- Ca<sub>2</sub>Sr<sub>2</sub>As<sub>2</sub>O (0 0 1) surface (I4/mmm, #139): r2SCAN+rVV10 surface IP 3.01 eV
- Ga<sub>2</sub>Sc<sub>6</sub>N (Fm-3m, #225): r2SCAN (remark: without LO-TO splitting) maximum zone-center phonon frequency (no LO-TO splitting) 502 1/cm
- Rb3MgMn2F9 (P-3m1): r2SCAN+U electric field gradient V<sub>zz</sub> at Mg 0.072 ×10²¹ V/m², quadrupole asymmetry parameter for magnesium 0.00, absolute value of eQV_zz/h at the magnesium nucleus 0.347 MHz, highest pure quadrupole resonance frequency of magnesium 0.104 MHz, electric field gradient V<sub>zz</sub> at Mn -0.126 ×10²¹ V/m², quadrupole asymmetry parameter for manganese 0.00
- scheelite-type WBaO<sub>4</sub>, evaluated at temperature T = 300 K: r2SCAN κ<sub>L</sub> ∥ a (within one 100 nm grain) 2.0 W m-1 K-1, single-grain lattice thermal conductivity κ<sub>l</sub> (b axis, 100 nm grain) 2.0 W m-1 K-1, intragrain lattice thermal conductivity along c for a grain size of 100 nm 1.7 W m-1 K-1
- Tc<sub>5</sub>Si<sub>3</sub> (I4/mcm, #140): r2SCAN rms atomic displacement of technetium per Cartesian direction at 298 K 0.064 Å, rms atomic displacement of silicon per Cartesian direction at 298 K 0.073 Å
- MnP<sub>2</sub>O<sub>7</sub> (P-1, #2): r2SCAN+U elastic stiffness C45 -25.6 GPa, elastic stiffness C46 -12.7 GPa, elastic stiffness C56 16.7 GPa
- TlF3 (Pnma), (010) surface, 10.6 Å film: r2SCAN surface IP 10.07 eV
- InSnRbF<sub>6</sub> (P1, #1): PBEsol S-wave velocity of the polycrystalline material 1.424 km s⁻¹, Debye characteristic temperature from elastic data 179.1 K
- Al2Se5 (I4/m), -1% uniaxial strain along [100]: HSE06 calculated E<sub>g</sub>^dir 2.527 eV
- PbBiO2Br (I4mm): AMSET (on r2SCAN's bands) photodiode electron mobility μ<sub>n</sub> 6.8 cm² V⁻¹ s⁻¹, hole mobility in the photodiode 3.4 cm² V⁻¹ s⁻¹
- CaY (R-3m): r2SCAN hyperbolic spectral bandwidth Δ(ħω) 0.00 eV, average interband ε₂ between 800 and 2500 nm 28
- VCoMg<sub>6</sub>O<sub>8</sub> (P4/mmm, #123): HSE06 largest magnitude of the magnetisation integrated over one Co-centred atomic sphere 2.59 μB, largest magnitude of the magnetisation integrated over one V-centred atomic sphere 2.19 μB
- AlRu<sub>4</sub>Ta<sub>3</sub> (R-3m, #166), Nb incorporated on the Ta sublattice (8-fold site), 1 of 12 replaced: MACE-MPA-0 (machine-learned potential) substitution energy 0.32 eV
- Pt<sub>2</sub>NiRb<sub>2</sub>O<sub>6</sub> (C2/m, #12): HSE06 largest magnitude of the magnetisation integrated over one Ni-centred atomic sphere 1.71 μB
- NbNi4P16 (C2/c), (100) surface, ending in P over P and 2 Ni: r2SCAN work function φ 5.27 eV
- InNiCoSb (1 0 0) surface (P2<sub>1</sub>, #4), film thickness 14.6 Å: HSE12s+SOC calculated energy gap 0.00 eV
- ZrSe<sub>2</sub> (R-3m, #166): HSE06 calculated energy gap 0.89 eV [measured: ZrSe2 (phase not stated): band gap = 1.2 eV (single crystal, 298 K, indirect, E perpendicular to c, optical transmission)]
- Sn<sub>3</sub>RuSr (I4mm, #107), fixed SrNiSn<sub>3</sub> cell: SCAN+rVV10 density of states within about 0.2 eV of the Fermi energy 0.664 states/eV per atom
- Ba5Cr5O14 (P-3m1): r2SCAN closest Cr–O contact distance 1.68 Å, closest Ba–O contact distance 2.66 Å
- Au3In (P63/mmc): r2SCAN Au 5d electron count per atom (filled states) 9.7, normalized first moment of the occupied Au 5d projected density of states about E<sub>F</sub> -4.65 eV, In 5s electron count per atom (filled states) 1.3, normalized first moment of the occupied In 5s projected density of states about E<sub>F</sub> -6.19 eV, In 5p electron count per atom (filled states) 2.4, normalized first moment of the occupied In 5p projected density of states about E<sub>F</sub> -4.16 eV
- AuLaS<sub>2</sub> (Pmma, #51): PET-MAD-S 1.6 (machine-learned potential) arithmetic mean of the Voigt and Reuss shear moduli 26.95 GPa, Young's modulus (Voigt–Reuss–Hill average) 68.86 GPa, Voigt-Reuss-Hill Poisson ratio ν<sub>VRH</sub> 0.278, longitudinal sound speed in the polycrystalline material 3.652 km s⁻¹, S-wave velocity of the polycrystalline material 2.026 km s⁻¹, Debye characteristic temperature from elastic data 228.9 K
- Y4SiSe3 (I4/mmm), neutral Si-on-Se antisite (site 2 of 2), 32-atom cell, from the pure elements: r2SCAN+SOC formation energy E<sub>f</sub> 1.98 eV
- β-Ga<sub>2</sub>O<sub>3</sub>, Ge–Ca defect pair (Ge<sub>Ga</sub>–Ca<sub>Ga</sub>): HSE06 charge-state transition level (+1/0) referenced to the VBM 0.49 eV, charge-state transition level (+1/0) under the CBM 3.69 eV
- AlSiS (R-3m): HSE06 + spin-orbit coupling thermopower S (undoped, T = 900 K) 79 μV K⁻¹
- Sn<sub>4</sub>InLa<sub>3</sub> (Fmm2, #42), 119Sn Mössbauer parameters: r2SCAN average isomer shift relative to CaSnO<sub>3</sub> or SnO<sub>2</sub> 2.11 mm/s
- SnMgBaTe<sub>3</sub> (P2<sub>1</sub>/m, #11): r2SCAN+rVV10 volume per atom 36.8 Å3/atom
- Hf3AgGa2 (P4/mmm): optPBE-vdW min. optical phonon freq. at Γ (imag. as negative) 58.47 1/cm
- La8Ge5Sb (I-4): r2SCAN K<sub>0</sub> 52 GPa
- MoLaSr<sub>2</sub>O<sub>6</sub> (P2<sub>1</sub>/c, #14): r2SCAN+U linear pressure coefficient of E<sub>g</sub> -7.3 meV/GPa, calculated band gap volume deformation potential 0.94 eV, calculated derivative of the smallest direct gap with respect to ln V 0.59 eV, log-log slope of magnetic moment versus volume 0.42, bulk modulus 129 GPa
- Mg2Nb2O7 (P-1): r2SCAN K<sub>0</sub> 84 GPa
- TaSi<sub>2</sub> on 4H-SiC(0001): r2SCAN with HSE06 band edges (remark: this method failed its lab check) Schottky barrier Φ<sub>n</sub> 1.62 eV, Schottky barrier Φ<sub>p</sub> 1.52 eV [measured: TaSi2 on SiC (6H): Schottky barrier for electrons = 1.2 eV ((0001) face, n-type, Si-face, as-deposited sputtered contact)]
- AlGaNa<sub>2</sub>O<sub>4</sub> (I-4, #82): r2SCAN (remark: without LO-TO splitting) maximum zone-center phonon frequency (no LO-TO splitting) 773 1/cm